Calculated properties

Within DFT-LDA, Hg2InAlCl4 (space group Cm) is found to have a hole mass (harmonic mean over directions) of 0.171 m_e.
LiGaGe2N4 (space group I-42m) was studied in HSE06 hybrid DFT, where its energy of formation equals -0.39 eV/atom.